Simulation summary

When monoclinic RbInTe₂ in C2/c is calculated with r2SCAN+rVV10, the total spin moment per formula unit is 0.00 μB.
When tetragonal NaInS₂ in I4₁/amd is calculated with r2SCAN+rVV10, the total magnetization per formula unit is 0.00 Bohr magnetons.
When MgSe2O5 in Pbcn is calculated with r2SCAN+rVV10, the total spin moment per formula unit is 0.00 μB.
We ran r2SCAN+rVV10 on trigonal V₃As₇ in P3̄m1 and found that its magnetic moment is 0.00 μB per formula unit.
When tetragonal UOs₂Be₂ in I4/mmm is calculated with r²SCAN, the magnetic moment per formula unit is 1.6 μB.
We ran r²SCAN on orthorhombic KLaTc₂O₆ in Cmcm and found that its total spin moment is 0.00 μB per formula unit.
When tetragonal Sr₂Mn₂OTe₂F₂ in I4/mmm is calculated with r²SCAN, the magnetic moment is 0.00 μB/formula unit.
We ran r2SCAN+rVV10 on orthorhombic Lu₃Sn₂Ge₃ in Cmcm and found that its total magnetic moment is 0.00 μB per formula unit.
We ran r2SCAN+rVV10 on monoclinic CaSc₂Se₄ in P2/m and found that its magnetic moment is 0.00 μB/formula unit.
We ran r2SCAN+U on Cs3VF6 in R-3m and found that its total spin moment is 2.0 μB/formula unit.
We ran r²SCAN on triclinic magnesium pyrovanadate and found that its magnetic moment is 0.00 μB/formula unit.
We ran r²SCAN on PtSiO4 in P-3 and found that its total magnetic moment is 0.00 μB/formula unit.
When triclinic Mn₂F₅ in P1̄ is calculated with r2SCAN+U, the total spin moment is 0.00 μB/formula unit.
When tetragonal RuWO₅ in I4mm is calculated with r2SCAN+rVV10 (remark: another spin order may be lower), the total spin moment is 1.49 μB per formula unit.
When Sr15CdSn16O48 in I-42m is calculated with HSE06, the total magnetic moment per formula unit is 0.00 μB.
When rhombohedral LiZnInS₃ in R3m is calculated with r²SCAN, the net moment per formula unit is 0.00 μB.